Simulation summary

When K2BaPdV2O8 [P-1] is calculated with the Bethe-Salpeter equation (on r2SCAN's bands), the E_b^BSE (lowest singlet exciton) is 1.831 eV, the first bright exciton energy above S_1 is 1217 meV, the E(first non-dark singlet) − E(S_1) is 1102 meV, the first bright exciton's total oscillator strength is 0.29 per nm³, the oscillator strength of the first bright exciton along its strongest polarization direction is 0.9 per nm³ and the ΔE_ST is 419.9 meV.